DFT results

Li3LuO3 [Pm-3m] / r2SCAN / cell volume V 81.97 Å³ / number of atoms in the cell 7
barite (BaSO4) / revTPSS / cell volume V (24 atoms) 351.1 Å³ / volume per atom 14.63 Å³